HSE06+SOC gives electrons in Ag3SF in R3 a thermoelectric power at 900 K and a carrier density of 1e+18 cm⁻³ of -495 μV/K, a thermoelectric power at 900 K and a carrier density of 1e+19 cm⁻³ of -300 μV/K and a thermoelectric power at 900 K and a carrier density of 1e+20 cm⁻³ of -129 μV/K.
HSE06+SOC gives free holes in CuLaP₂Zn in P3m1 a thermoelectric power at 900 K and a carrier density of 1e+18 cm⁻³ of 14 μV/K, a thermoelectric power at 900 K and a carrier density of 1e+19 cm⁻³ of 268 μV/K, a thermoelectric power at 900 K and a carrier density of 1e+20 cm⁻³ of 240 μV/K and a thermoelectric power at 900 K and a carrier density of 1e+21 cm⁻³ of 104 μV/K.